HfMnSi₂ (space group Immm); PBE; unit cell volume: 685.9 Å³; number of atoms in the cell: 48
Zn₂SeTe (space group P3m1); Stillinger-Weber (force field); cell volume V: 102.6 Å³; number of formula units Z: 1; volume per atom: 25.65 Å³
W3Se4 (space group P63/m); GFN1-xTB (tight binding) (remark: doubtful: it relaxed to a cell whose proportions differ from the given one's by over 8%); conventional cell volume: 300.4 Å³; number of formula units Z: 2
AgIn₅S₈ (space group C2); r²SCAN+rVV10; unit cell volume: 705.9 Å³; number of formula units Z: 2; volume per atom: 25.21 Å³
BaGa (space group R3̄m); optB86b-vdW; cell volume V (hexagonal axes, 12 atoms): 454.2 Å³; volume per atom: 37.85 Å³
BaI₂ (barium diiodide) (space group Fm3̄m); r²SCAN; volume of the unit cell (Z = 4): 576.6 Å³
ordered Ba₀.₅Sr₀.₅TiO₃ (space group R3m); PBEsol+U (remark: doubtful: this method may have relaxed the cell to another structure than the given one); volume of the conventional unit cell (hexagonal axes): 371.7 Å³; number of atoms in the cell: 30; volume per atom: 12.39 Å³
Y10CdAg (space group I4/mmm); PBEsol; unit-cell volume (Z = 2): 688.8 Å³; volume per atom: 28.70 Å³